- Na<sub>2</sub>AsPS<sub>4</sub> (P1), +1% uniaxial deformation along [001]: DFT (PBEsol) ΔE vs. the undeformed cell 0.103 meV per atom, uniaxial stress σ (positive in tension) 0.149 GPa
- CoSbAsO<sub>6</sub> (P-31c): r2SCAN+U and HSE06 highest polar longitudinal optical phonon frequency 745 cm-1
- LaYPt<sub>2</sub>Si<sub>2</sub> (P-3m1): DFT (r2SCAN) (remark: metallic, and in good metals electrons carry most of the heat) B/G 2.82, P-wave velocity V<sub>P</sub> 4.42 km/s, transverse sound velocity 2.17 km/s, average sound speed v<sub>avg</sub> 2.43 km/s, Debye temperature T<sub>D</sub> 262 K, minimum lattice thermal conductivity 0.64 W m-1 K-1
- Na<sub>2</sub>AgSn (F-43m): DFT (PBEsol) bulk modulus K 37 GPa